Computed values

r²SCAN gives cubic KB6 [Pm-3m, No. 221] a resistivity ρ at 300 K of 7.7 μΩ·cm.

GGA-PBEsol gives rhombohedral Sr2Ga2S [R-3m, No. 166] a resistivity ρ at 300 K of 46.7 μΩ·cm.

GGA-PBEsol predicts that tetragonal TiTaNb2 [P4mm, No. 99] (using the TiTaW2 cell parameters) has a resistivity ρ at 300 K of 34.3 μΩ·cm.

GGA-PBEsol gives hcp Re [P63/mmc, No. 194] (at 2.5 gigapascals) a resistivity ρ at 300 K of 12.0 μΩ·cm. In experiments on Re (hexagonal, P63/mmc) at ambient pressure, the resistivity is 19.3 μΩ cm (298 K).

GGA-PBEsol gives In [I4/mmm] a resistivity ρ at 300 K of 7.7 μΩ·cm. When it is measured, the resistivity is 8.33 μΩ cm (273 K, printed as conductivity).

r²SCAN gives gamma-TiAl [P4/mmm, No. 123] a resistivity ρ at 300 K of 17.1 μΩ·cm. Experiment gives TiAl (phase not stated) a resistivity of 48.5 μΩ cm (fused sample).

GGA-PBEsol gives hexagonal NbTiN2 [P-6m2, No. 187] a resistivity ρ at 300 K of 22.5 μΩ·cm.

GGA-PBEsol gives body-centered cubic Mo (+4.5% shear, axes [110] and [001]) a resistivity ρ at 300 K of 5.3 μΩ·cm. In experiments on unstrained Mo (Im-3m), the resistivity is 5.03 μΩ cm (273 K, ideal part, residual resistivity excluded).

GGA-PBEsol predicts that rock-salt YAs [Fm-3m, No. 225] (remark: doubtful) has a resistivity ρ at 300 K of 20.2 μΩ·cm.

GGA-PBEsol gives cubic Laves phase LaMg2 a resistivity ρ at 300 K of 63.9 μΩ·cm.

GGA-PBEsol gives cubic ScZr3N4 [Pm-3m, No. 221] a resistivity ρ at 300 K of 10.5 μΩ·cm.

GGA-PBEsol predicts that hexagonal BaNi2Ge [P63/mmc, No. 194] has a resistivity ρ at 300 K of 22.2 μΩ·cm.

GGA-PBEsol gives alpha-Zr a resistivity ρ at 300 K of 50.0 μΩ·cm. In experiments on it, the resistivity is 40 μΩ cm (α hcp).

GGA-PBEsol gives B2 YMg [Pm-3m] a resistivity ρ at 300 K of 46.8 μΩ·cm.

r²SCAN gives TaNbCN [P3m1] (on the lattice of TaMoCN) a resistivity ρ at 300 K of 28.7 μΩ·cm.

r²SCAN gives cubic YbPdH3 [Pm-3m, No. 221] a resistivity ρ at 300 K of 8.5 μΩ·cm.

r²SCAN predicts that fcc Ir has a resistivity ρ at 300 K of 4.7 μΩ·cm. Measurements on Ir (Fm-3m) find a resistivity of 5.3 μΩ cm (298 K, near room temperature).

r²SCAN gives body-centered cubic K a resistivity ρ at 300 K of 3.4 μΩ·cm. Measurements on it find a resistivity of 7.19 μΩ cm (293 K).

r²SCAN gives Ti2InH2 [I4/mmm] a resistivity ρ at 300 K of 25.9 μΩ·cm.

GGA-PBEsol gives CsCl-type TiRu ((110) plane strained biaxially by +1%) a resistivity ρ at 300 K of 5.4 μΩ·cm.

r²SCAN predicts that monoclinic Ga3Al [Cm, No. 8] has a resistivity ρ at 300 K of 16.4 μΩ·cm.

r²SCAN predicts that orthorhombic ScPdZn [Cmcm, No. 63] has a resistivity ρ at 300 K of 17.5 μΩ·cm.

GGA-PBEsol predicts that Cu3Au-type ZrIr3 ((001) plane strained biaxially by +1.5%) has a resistivity ρ at 300 K of 10.3 μΩ·cm.

r²SCAN gives β-MoGe2 a resistivity ρ at 300 K of 26.7 μΩ·cm. As measured, MoGe2 (phase not stated) has a resistivity of 153 μΩ cm.

r²SCAN gives TiWMoNi [F-43m] a resistivity ρ at 300 K of 50.3 μΩ·cm.

GGA-PBEsol gives trigonal PtAl2 [P-3m1, No. 164] a resistivity ρ at 300 K of 8.2 μΩ·cm.

GGA-PBEsol predicts that trigonal Hf2ZrC2N [P-3m1, No. 164] (using the Hf2TaC2N cell parameters) has a resistivity ρ at 300 K of 8.7 μΩ·cm.

GGA-PBEsol predicts that trigonal LaAl2Ge2 [P-3m1, No. 164] has a resistivity ρ at 300 K of 21.7 μΩ·cm.

r²SCAN predicts that trigonal Ru2Ir [P-3m1, No. 164] has a resistivity ρ at 300 K of 8.9 μΩ·cm.

r²SCAN gives Zr3Al [Pm-3m] a resistivity ρ at 300 K of 36.4 μΩ·cm. In the lab, it shows a resistivity of 93 μΩ cm (293 K).

r²SCAN predicts that WC-type VN [P-6m2] (remark: doubtful) has a resistivity ρ at 300 K of 19.9 μΩ·cm. In experiments on VN (cubic (A1), Fm-3m), the resistivity is 86 μΩ cm.

r²SCAN gives trigonal VWCN [P3m1, No. 156] (remark: doubtful) a resistivity ρ at 300 K of 25.8 μΩ·cm.